Simulation summary

DFT (r2SCAN) run on Ca-Hf-Pd compound CaHfPd2 (P4/mmm, tetragonal) finished: ⟨V_Bader⟩(Ca) = 14.4 Å³, ⟨V_Bader⟩(Hf) = 13.8 Å³, ⟨V_Bader⟩(Pd) = 26.4 Å³